Simulation summary

1. Ti8Al4CN3 (P-3m1, trigonal): CHGNet 0.3.0 (machine-learned potential) unit cell volume (Z = 1) 215.3 Å³